DFT (r2SCAN) predicts that Cr2CoIr (I4/mmm) has a d ln M/d ln V of 2.10 and an incompressibility K of 153 GPa. r2SCAN with HSE06 band edges gives the La_{Ba} defect in Ba3Sr4O7 (Immm) (site 2a at 0 0 0) (remark: further charges may be stable) a charge-state transition level (+1/0) referenced to the VBM of 3.85 eV and a charge-state transition level (+1/0) under the CBM of 0.00 eV. DFT (r2SCAN) gives BaPdCuGe2 (I-4m2) a density of states at the Fermi level of 0.56 per eV per atom. HSE06 with spin–orbit coupling gives barium hexaboride (Pm-3m) an intrinsic Seebeck coefficient at 300 K of -57 uV/K, an intrinsic Seebeck coefficient at 600 K of -43 uV/K and an intrinsic Seebeck coefficient at 900 K of -48 uV/K. hybrid DFT (HSE06) predicts that a Ge_{Y}-O_{i} pair in bixbyite yttria (remark: Ge_Y–O_i(-1) is lower with its parts further apart) has a metastable charge-state transition level (0/-1) referenced to the VBM of 1.67 eV, a metastable charge-state transition level (0/-1) under the CBM of 3.99 eV, a metastable charge-state transition level (-1/-2) referenced to the VBM of 4.28 eV and a metastable charge-state transition level (-1/-2) under the CBM of 1.38 eV. DFT (r2SCAN) gives La0.8Dy0.2O1.5 in contact with 4H-SiC (remark: a learned potential made the glass) a density of the dielectric of 6.527 g/cm^3 and an optical dielectric constant of the insulator of 4.232. DFT (r2SCAN) gives CoRu3 (P63/mmc) a total magnetic moment per atom of 0.00 Bohr magnetons per atom. DFT (r2SCAN) predicts that AgIn2AsSe2 (I-4m2) has a volume per atom of 28.2 Å³ per atom. DFT-PBEsol gives URuGa5 (P4/mmm) (remark: not the ground state) a volume per atom of 17.5 Å³ per atom. DFT (r2SCAN) predicts that a dilute Al solute in L12 Cu3Au (Pm-3m) (remark: it replaces Cu; with a chemical potential of -0.03 eV for the replaced atom) has a solution enthalpy referenced to the pure solute element of -0.75 eV. r2SCAN with HSE06 band edges predicts that the Va_{Li} defect in Cs3LiTi7O16 (P1) (remark: further charges may be stable) has a no. of unpaired electrons for defect charge +3 of 0.00, a no. of unpaired electrons for defect charge 0 of 1 and a no. of unpaired electrons for defect charge -1 of 0.00. DFT (r2SCAN) gives potassium copper phosphate (Cmce) (at 600 K) an a-axis lattice thermal conductivity of 1.8 W/m·K, a lattice thermal conductivity along the b axis of 0.95 W/m·K and a lattice thermal conductivity along [001] of 0.88 W/m·K. DFT (r2SCAN) predicts that CuNi5S8 (F-43m) has a C11 of 150 GPa, a C12 of 82.9 GPa and a C44 of 49.5 GPa. r2SCAN+rVV10 predicts that TlSbSeS (P-1) has a number of 4p electrons per selenium atom in filled states of 4.5, a Se 4p-band center vs. VBM (occupied states) of -2.22 eV, a number of 3p electrons per sulfur atom in filled states of 4.5 and a S 3p-band center vs. VBM (occupied states) of -2.92 eV. r2SCAN+rVV10 gives Pt2SnO6 (P-31m) an interlayer slip barrier per unit area of 4.21 meV/Å^2 and a sliding barrier ΔE_slide (larger value if there are two inequivalent gaps) of 4.21 meV/Å^2. DFT (r2SCAN) predicts that olivine LiScGeO4 has a number of 2p electrons per oxygen atom in filled states of 5.1 and an O 2p-band center vs. VBM (occupied states) of -1.91 eV.